DFT results

Sc4BiP2 [Cmcm] | DFT-r2SCAN | electrons per atom (filled shells, P 3p) 4.1 | band centre from the Fermi level (filled shells, P 3p) -3.43 eV
orthorhombic PtLaCaSi3 [Fmmm] | DFT-r2SCAN | electrons per atom (filled shells, La 5d) 2.2 | band centre from the Fermi level (filled shells, La 5d) -2.59 eV | electrons per atom (filled shells, La 4f) 0.2 | band centre from the Fermi level (filled shells, La 4f) -1.86 eV | electrons per atom (filled shells, Pt 5d) 9.1 | band centre from the Fermi level (filled shells, Pt 5d) -3.69 eV
La3Ir2Ge4 [C2/m] | DFT-r2SCAN | electrons per atom (filled shells, Ge 4s) 1.3 | band centre from the Fermi level (filled shells, Ge 4s) -8.73 eV | electrons per atom (filled shells, Ge 4p) 2.8 | band centre from the Fermi level (filled shells, Ge 4p) -2.85 eV
monoclinic Ga3Mo4Ta2C3 [C2/c] | DFT-r2SCAN | electrons per atom (filled shells, Ta 5d) 3.9 | band centre from the Fermi level (filled shells, Ta 5d) -3.80 eV | electrons per atom (filled shells, Mo 4d) 5.2 | band centre from the Fermi level (filled shells, Mo 4d) -3.49 eV | electrons per atom (filled shells, Ga 4s) 1.1 | band centre from the Fermi level (filled shells, Ga 4s) -6.93 eV
rhombohedral IrV8Ta3 [R3m] | DFT-r2SCAN | electrons per atom (filled shells, Ta 5d) 4.0 | band centre from the Fermi level (filled shells, Ta 5d) -1.98 eV | electrons per atom (filled shells, V 3d) 4.0 | band centre from the Fermi level (filled shells, V 3d) -1.66 eV | electrons per atom (filled shells, Ir 5d) 7.8 | band centre from the Fermi level (filled shells, Ir 5d) -3.43 eV
tetragonal In2Mg2La [I4/mmm] | DFT-r2SCAN | electrons per atom (filled shells, La 5d) 2.1 | band centre from the Fermi level (filled shells, La 5d) -1.68 eV | electrons per atom (filled shells, La 4f) 0.1 | band centre from the Fermi level (filled shells, La 4f) -1.13 eV | electrons per atom (filled shells, In 5s) 1.3 | band centre from the Fermi level (filled shells, In 5s) -5.87 eV
monoclinic SnAu6CuSr2 [C2/m] | DFT-r2SCAN | electrons per atom (filled shells, Sn 5p) 3.3 | band centre from the Fermi level (filled shells, Sn 5p) -3.18 eV
orthorhombic ordered Hf0.5Zr1.5Ni [Fmm2] | DFT-r2SCAN | electrons per atom (filled shells, Hf 5d) 3.1 | band centre from the Fermi level (filled shells, Hf 5d) -1.70 eV | electrons per atom (filled shells, Zr 4d) 3.2 | band centre from the Fermi level (filled shells, Zr 4d) -1.60 eV | electrons per atom (filled shells, Ni 3d) 8.8 | band centre from the Fermi level (filled shells, Ni 3d) -2.36 eV